DFT-r2SCAN predicts that LaMgON (Pca21) has a dominant Raman mode frequency of 291 cm^-1, an area percentage of the strongest Raman peak of 13, an absolute Raman efficiency of the dominant peak of 160 ×10⁻⁹ per cm per sr, a Raman scattering efficiency dS/dΩ summed over all modes of 1200 ×10⁻⁹ per cm per sr and a Tr(ε_∞)/3 of 5.25. DFT-r2SCAN predicts that AgPtY2 (Pmc21, no. 26) has a ρλ along the worst axis of 25.8 ×10⁻¹⁶ Ω m². r2SCAN+rVV10 shifted to the HSE06 gap predicts that Na3La2UTe6 (C2/m) has a RI at 589 nm (52° from the c axis) of 2.53, a refractive index at 589 nm in a direction 34° from the a axis of 2.57 and a refractive index at 589 nm in a direction 23° from the b axis of 2.68. r2SCAN + SOC gives Na3O6RhSc2 (C2/m, no. 12) a VB spin splitting of 0.00 meV, a valence-band spin-splitting coefficient α of 0.00 eV Å, a conduction-band spin splitting Δ_c of 0.00 meV and a spin-splitting parameter α of the conduction band of 0.00 eV Å. r2SCAN+rVV10 predicts that Cs2IrCl2F4 (I4/mmm) has a magnetization of 0.059 T. r2SCAN with HSE06 band edges gives the oxygen vacancy in Ba2HO3Y (P4/nmm, no. 129) (Wyckoff site 2c, atomic coordinates 0.25, 0.25, 0.92) (remark: further charges may be stable) a zero-phonon transition energy for hole capture by the q = +1 defect of 2.90 eV, a Franck–Condon relaxation energy on hole trapping by the +1 charge state of 1.16 eV, an average phonon energy for hole capture in charge state +1 of 43 meV, a lower bound on the Huang–Rhys factor S for hole capture in charge state +1 of 27.3, a classical activation barrier to radiationless hole capture at a centre of charge +1 of 0.65 eV and a free-to-bound emission peak (radiative hole capture, initial q = +1) of 1.74 eV. DFT (LDA) gives KRbSe (F-43m, no. 216) a compression modulus of 20 GPa. PET-OMAD-S (machine-learned potential) gives C2Nb4PSi (P-6m2, no. 187) an enthalpy of formation of -0.76 eV/atom. DFT-r2SCAN predicts that the PdSb3Zr2(001) surface (P-4m2, no. 115) has a surface energy of 0.77 J m-2. DFT-HSE06 predicts that O3Sc2 (Pbcn, no. 60) has a calculated E_g (direct) of 5.48 eV, a crystallographic density D_x of 4.07 g/cm^3 and an energy relative to competing phases of 79 meV atom⁻¹. In the lab, O3Sc2 (Ia-3) shows a band gap of 6.0 eV (approximate). In the lab, O3Sc2 (cubic, Ia-3) shows a density of 3860 kg/m³. HSE06 + SOC predicts that electrons in Li4As2O7 (P-1) has a maximum power factor per unit relaxation time (PF/τ) at 300 K of 3.2 ×10¹⁰ W/(m K² s), a maximum power factor per unit relaxation time (PF/τ) at 600 K of 8.8 ×10¹⁰ W/(m K² s) and a maximum power factor per unit relaxation time (PF/τ) at 900 K of 16 ×10¹⁰ W/(m K² s). Boltzmann equation in r2SCAN predicts that La3InO6 (Cmc21) has a proportion of κ_L due to wave-like phonon tunnelling at 300 K (Boltzmann equation, r2SCAN) of 12.18 %, a lattice thermal conductivity anisotropy ratio κ_max/κ_min at 300 K (BTE, r2SCAN) of 1.47, a lattice thermal conductivity along the least conductive direction at 300 K (r2SCAN) of 2.64 W/(m K), a mean relative spectral width of the phonon modes at 300 K from Boltzmann transport theory at the r²SCAN level of 2.72 % and an orientation-averaged phonon thermal conductivity at 300 K from r²SCAN Boltzmann transport calculations of 3.17 W/(m K). DFT-r2SCAN predicts that ScPt2Pb (P63/mmc) has a highest Γ-point phonon frequency without LO–TO splitting of 192 cm^-1, a min. optical phonon freq. of 33 cm^-1 and an in-phase vibration frequency of Sc and its periodic replicas of 163 cm^-1. r2SCAN+rVV10 gives AgAuCl6 (C2/m, no. 12) an enthalpy of formation of -0.43 eV/atom. DFT-r2SCAN gives Au5Zn (Cmmm, no. 65) an elastic constant C11 of 161 GPa, an elastic constant C12 of 145 GPa, an elastic constant C13 of 140 GPa, an elastic constant C22 of 164 GPa, an elastic constant C23 of 131 GPa and an elastic constant C33 of 168 GPa. DFT-r2SCAN predicts that AgF4K (I4/mcm, no. 140) has a Fröhlich coupling constant α for electrons of 10.5, a hole polaron coupling constant (Froehlich alpha) of 8.62 and an average LO phonon energy of 29 meV. DFT-r2SCAN gives BaFeO5Sr2 (Immm, no. 71) (FM spin arrangement) (remark: doubtful: the k-mesh, or the interpolation on it, may be too coarse) a net magnetic moment μ of 0.31 μ_B/atom. r2SCAN with HSE06's shift predicts that amorphous Si58Ge33B9 oxide (remark: a learned potential made the glass) has a calculated Tauc band gap of 5.870 eV and an optical constant n at 633 nm of 1.506. r2SCAN+rVV10 gives BiTe4Y4 (P-3m1, no. 164) a current spin polarization P (majority minus minority) of 0.00 %, an rms Fermi velocity of 5.68 10⁵ m/s, a smallest principal value of the plasma frequency tensor of 0.38 eV, a ρλ of 56.9 10⁻¹⁶ Ω m², a minimum ρλ over the transport axes of 38.3 10⁻¹⁶ Ω m² and a largest principal plasma frequency of 2.71 eV. r2SCAN+rVV10 gives ordered W0.75Mo0.25Se2 (P-6m2, no. 187) (at 600 kelvin) a median heat-carrier MFP of 64 nm, a median group velocity v_g of the heat carriers of 2.6 km s⁻¹ and a median heat-carrier lifetime of 22 ps. r2SCAN+rVV10 gives Cs2K3TlI6 (C2/m) an average volume per atom of 47.1 Å³/atom. DFT-r2SCAN predicts that O3W (Im-3, no. 204) has an a-axis length of 7.474 angstrom, a crystallographic density D_x of 7.377 g/cm^3 and a ⟨d_NN⟩ of 1.900 angstrom. As measured, O3W (P21/c) has a density of 7.16 g/cm³ (crystalline, approximate). DFT-r2SCAN gives Cu2Ni3Sc (P6/mmm, no. 191) a mean Bader effective charge Q_B of Sc of 1.68 e, a mean Bader effective charge Q_B of Ni of -0.35 e and a mean Bader effective charge Q_B of Cu of -0.32 e. DFT-HSE06 predicts that Mg5ZnSTe5 (P3m1) has an average volume per atom of 31.0 Å³/atom.